DFT results

Na2UGeO6 (P42/m); hybrid DFT (HSE06); conventional cell volume 282.2 Å³; number of formula units Z 2; volume per atom 14.11 Å³